Simulation summary

Q: What does HISS give for CuPN2 (I-42d)?
A: The calculated Eg (HISS) is 4.00 eV and the calculated Eg^dir − Eg (HISS) is 0.39 eV.

Task: estimate the r²SCAN+rVV10 result for La5As4Te (C2/m, No. 12).
Answer: stiffness matrix element C44 36.3 GPa, stiffness matrix element C55 48.2 GPa, stiffness matrix element C66 63.6 GPa, stiffness matrix element C15 -7.6 GPa, stiffness matrix element C25 -16.9 GPa and stiffness matrix element C35 24.7 GPa

Task: estimate the r2SCAN result for pyrite-type cobalt diselenide.
Answer: orientation-averaged linear CTE (100 K) 8.2 ppm/K, orientation-averaged linear CTE (200 K) 11.9 ppm/K, orientation-averaged linear CTE (300 K) 12.8 ppm/K, orientation-averaged linear CTE (400 K) 13.1 ppm/K, orientation-averaged linear CTE (500 K) 13.2 ppm/K and orientation-averaged linear CTE (700 K) 13.4 ppm/K

Q: What does r2SCAN give for LaPaO4 (I41/amd)?
A: The average volume per atom is 14 A^3/atom.

Task: estimate the LDA result for ZrSn3Te8 (R-3m) (remark: doubtful: it includes the strain energy of another functional's geometry).
Answer: formation energy -0.2 eV/atom

Q: What does r2SCAN give for Cm4NiRh3 (Pmm2, No. 25)?
A: The occupation number n_6d per Cm atom is 2.1, the Cm 6d band centre vs. EF (occupied states) is -2.41 eV, the occupation number n_5f per Cm atom is 7.1, the Cm 5f band centre vs. EF (occupied states) is -3.25 eV, the Ni 3d orbital occupancy per atom is 8.9 and the centre of gravity of the occupied Ni 3d states with respect to the Fermi energy is -1.68 eV.

Task: estimate the r2SCAN result for InMg2La (F-43m, No. 216).
Answer: In 5p orbital occupancy per atom 2.8 and centre of gravity of the occupied In 5p states with respect to the Fermi energy -2.23 eV

Q: What does r²SCAN+rVV10 give for LaS(100) [Fm-3m] on a ZnS(110) [F-43m] substrate?
A: The smallest cross-interface atomic separation is 2.77 Å and the interfacial dipole is -2.00 eV.